Computed values

formula, space group, functional, remark, result
AuPdScSn, No. 216, DFT-PBEsol, -, unit cell volume (Z = 4) 288.6 Å³
AlGa₂In₂N₅, No. 44, DFT-PBEsol, -, cell volume 253.6 Å³; number of formula units Z 2
Al₄Ga₂LaZn, No. 123, MACE-MPA-0 (machine-learned potential), -, unit cell volume (8 atoms) 154.0 Å³
DyFe₂Ge₂, No. 139, MACE-MPA-0 (machine-learned potential), doubtful: it relaxed to a cell whose proportions differ from the given one's by over 8%, unit cell volume 158.8 Å³; number of atoms in the cell 10
NbP₂, No. 12, SG4, -, unit cell volume (Z = 4) 185.4 Å³
MgS₇Y₄, No. 8, r²SCAN+rVV10, -, cell volume V (Z = 2) 524.9 Å³
HfGe4SiN8, R3m, DFT-PBEsol, -, "volume of the conventional unit cell (hexagonal axes, 42 atoms) 431.0 Å³; volume per atom 10.26 Å³"
La₄LiO₈Rh, No. 65, DFT (r2SCAN), -, unit cell volume 410.2 Å³; number of formula units Z 2; volume per atom 14.65 Å³
Cd₆SSeTe₄, No. 143, Stillinger-Weber (force field), -, volume of the unit cell (12 atoms) 374.6 Å³
BaO₂Zn, No. 152, DFT-PBEsol, -, cell volume V 199.5 Å³; number of formula units Z 3; volume per atom 16.63 Å³
S₃Se₅, No. 1, PBEsol+D3(BJ), doubtful: it relaxed to a cell whose proportions differ from the given one's by over 8%, volume of the conventional unit cell (8 atoms) 189.6 Å³
CMgNi₂Rh, No. 123, DFT (r2SCAN), -, conventional cell volume (Z = 1) 58.05 Å³
Hf8TlIn2PbB6N2, P3m1, DFT (r2SCAN), -, volume of the conventional unit cell (20 atoms) 297.0 Å³; volume per atom 14.85 Å³
AlGaNb₆, No. 200, rSCAN, -, unit cell volume 137.6 Å³; number of formula units Z 1
Cd₆S₅Se, No. 115, DFT-PBEsol, -, unit cell volume 302.9 Å³; number of formula units Z 1; volume per atom 25.24 Å³
CN₂Zn, No. 12, DFT (r2SCAN), -, conventional cell volume 84.97 Å³; number of formula units Z 2; volume per atom 10.62 Å³